formula  symmetry  system  method  remark  result  expt.
CaPuV₂O₈  I4̄m2, no. 119  -  r²SCAN  -  formation enthalpy -3.04 eV/atom  -
Rb2InBiI6  R3  -  r²SCAN  -  CBM effective mass 0.27 m₀  -
Pnma SrGd2O4(001) on F-43m GaAs(110)  -  -  r2SCAN+rVV10 with HSE06 band edges  4f levels left out  ΔE_v (SrGd₂O₄ relative to GaAs) -2.88 eV; ΔE_c (SrGd₂O₄ relative to GaAs) 0.900 eV  -
ordered Hf₀.₅Ti₀.₅S₂  P3̄m1, no. 164  -  r2SCAN+D3(BJ)  -  volume per atom 20.7 A^3/atom  -
Cu2MoO5  C2/m  -  r²SCAN  -  K_0 64 GPa  -
monolayer WTeS stacked on monolayer PdS₂  -  -  r2SCAN+rVV10 with HSE06 band edges  -  ΔE_c (WTeS relative to PdS₂) -0.381 eV  -
Y₃Co₆Ge₅  Pmmn, no. 59  -  r²SCAN  -  occupation n_4d per Y atom 2.2; yttrium 4d band centre (filled states only, Fermi level at zero) -2.76 eV; occupation n_3d per Co atom 7.9; cobalt 3d band centre (filled states only, Fermi level at zero) -2.11 eV; occupation n_4s per Ge atom 1.4; germanium 4s band centre (filled states only, Fermi level at zero) -9.22 eV  -
Cs₂Cu(SeO₄)₂  P1̄, no. 2  -  r2SCAN+U  -  calculated smallest direct gap 2.51 eV  -
Pb(111) deposited on SrO-terminated cubic perovskite-structured SrTiO₃(001)  -  -  r2SCAN+rVV10 with HSE06 band edges  -  n-type SBH 1.10 eV  -
LiInNb3Cl9  P-1  (001) surface, ending in Cl over In and Cl  r²SCAN  -  isotropic part of the surface stress tensor (positive for tension) -0.2 N/m  -
Pd2ZnIn  Fm-3m  -  r²SCAN  -  shear modulus μ 26.7 GPa; elastic modulus 75.5 GPa; Poisson's ratio (μ) 0.41; density 10.4 g/cc; bulk modulus B 146 GPa; universal anisotropy index A^U 7.5  -
P63/mmc Zr(0001) on Pmc21 AlInN2(010) [wurtzite (10-10)]  -  -  r2SCAN+rVV10  this method failed a lab check: work of separation  interface separation energy 4.03 J/m²  -
K2P3  Fddd  Ba substituting for K (8-fold site), 1 in 16  LDA  doubtful: it includes the strain energy of another functional's geometry  ΔE_sub -0.68 eV  -
Zr₄Co₂In₅  P2/m, no. 10  -  r²SCAN  -  formation enthalpy -0.40 eV/atom  -
Na3FeSe3  P21/c  -  r²SCAN  -  average spin moment per Fe atom including induced moments 4.63 μB  -
C₁₃H₁₁NO₄  P1̄, no. 2  -  r2SCAN+rVV10  -  CBM effective mass 8.10 m₀  -
La₄Ru₃C₅  C2/m, no. 12  99Ru Mössbauer spectroscopy  r²SCAN  -  mean IS (vs. metallic Ru) -0.04 mm/s  -
Sc₂SnC MAX phase  -  -  r²SCAN  -  V_zz(Sc) 1.27 ×10²¹ V/m²; quadrupole asymmetry parameter for scandium 0.00; Sc NQCC (absolute value) 6.74 MHz; highest zero-field quadrupole resonance frequency of the Sc nuclei 1.44 MHz; V_zz(Sn) -37.1 ×10²¹ V/m²; quadrupole asymmetry parameter for tin 0.00  -
Na3Sc3RhO8  R-3m  -  r²SCAN  -  ΔE to next VB (same spin) 0.00 eV  -
Ta₃S₂  Aem2, no. 39  at 300 kelvin  r²SCAN  metallic, and in good metals electrons carry most of the heat; the lattice part leaves out scattering by electrons, so may be too high  κ_lat (a axis) 13 W/mK; lattice thermal conductivity κ_l in the b direction 7.6 W/mK; lattice thermal conductivity along [001] 19 W/mK  -
SiC  P3m1, no. 156  +2% isotropic strain within the (112̄0) plane  evGW0@r2SCAN  -  calculated lowest direct bandgap 3.899 eV  unstrained SiC (3C, F-43m): smallest direct gap 6.0 eV (298 K)
TiTaS₄  P2/m, no. 10  -  r2SCAN+rVV10, from the Fermi surface  -  average plasma frequency ω_p 3.55 eV  -
Sc₆Au₅  Immm, no. 71  -  r²SCAN  -  real part of the relative permittivity at 633 nm -4.2; imaginary permittivity ε″ at 633 nm 7.3  -
Sc₅AuZn₄  P4/mmm, no. 123  -  r²SCAN  -  abs. cross section per particle volume (small sphere in water, 400–700 nm) 19 μm²/μm³; abs. cross section per particle volume (small sphere in water, 700–1350 nm) 7.9 μm²/μm³  -